Calculated properties

Calculations on Ag2CaLa3 in Pmc21 with r²SCAN yield a density of states at the Fermi level of 1.08 per eV per atom.
Calculations on ScHfPdAu in F-43m with r²SCAN yield a density of states at the Fermi level of 0.73 per eV per atom.
Calculations on AlBi2Hf4 in I4/mcm with r²SCAN yield a density of states at the Fermi level of 0.65 per eV per atom.
With r²SCAN, we obtain for Ga2Pd2Y in I4/mmm a density of states at the Fermi level of 0.56 per eV per atom.
Calculations on Li2Mg2PdRhZn2 in P-4m2 with r²SCAN yield a density of states at the Fermi level of 0.34 per eV per atom.
With r²SCAN, we obtain for AuCaLaPt in Amm2 a density of states at the Fermi level of 0.63 per eV per atom.
With r²SCAN, we obtain for Sc2Ru3Al2 in C2/m a density of states at the Fermi level of 0.22 per eV per atom.
With r²SCAN, we obtain for BaGa3Ru2 in Cmcm a density of states at the Fermi level of 0.54 per eV per atom.
Calculations on Co3Fe5 in C2/m with r²SCAN yield a density of states at the Fermi level of 0.35 per eV per atom.
With r²SCAN, we obtain for ordered Hf0.5Ti0.5Si in Pmc21 a density of states at the Fermi level of 0.22 per eV per atom.
With r²SCAN, we obtain for YSc3Ni2 in Pmc21 a density of states at the Fermi level of 0.89 per eV per atom.
With r²SCAN+rVV10, we obtain for Cs4La3PaS8 in R-3m a density of states at the Fermi level of 0.48 per eV per atom.
With r²SCAN, we obtain for CoN3Ti6 in P21/m a density of states at the Fermi level of 0.49 per eV per atom.
Calculations on CaNb2Rh3 in P4/mmm with r²SCAN yield a density of states at the Fermi level of 1.09 per eV per atom.
With r²SCAN, we obtain for ScTa2Al4 in I4/mmm a density of states at the Fermi level of 0.35 per eV per atom.
With r²SCAN, we obtain for AgMg4Sr in Pmma a density of states at the Fermi level of 0.48 per eV per atom.
Calculations on BiO6Pt3 in Cmmm with r²SCAN yield a density of states at the Fermi level of 0.25 per eV per atom.
Calculations on In3Y2Zn in Fmmm with r²SCAN yield a density of states at the Fermi level of 0.43 per eV per atom.
Calculations on Br6Se8Ta3 in P-1 with r²SCAN+rVV10 yield a density of states at the Fermi level of 0.057 per eV per atom.
Calculations on AlC4Ti3 in Pm-3m with r²SCAN yield a density of states at the Fermi level of 0.35 per eV per atom.
Calculations on BaNi5Sb2 in Immm with r²SCAN yield a density of states at the Fermi level of 0.88 per eV per atom.
With r²SCAN, we obtain for Ca4Ge3Pd4 in C2/c a density of states at the Fermi level of 0.37 per eV per atom.
With r²SCAN, we obtain for PtZn2 in Cmcm a density of states at the Fermi level of 0.21 per eV per atom.
Calculations on NiPtTa2 in P4mm with r²SCAN yield a density of states at the Fermi level of 0.43 per eV per atom.